Formula	Symmetry	System	Theory	Calculated energy band gap [eV]	observed
NiTiSnSe3	P21/m	-	r²SCAN+rVV10	0.00	-
Na2PuCl5	Cmcm	-	HSE	3.60	-
Mn3Zn11	Cmmm	-	r²SCAN	0.00	-
Mo2N	P-31m	on the lattice of V2N	HSE	0.00	unstrained Mo2N (phase not stated): band gap = 0 eV (a metal, no gap)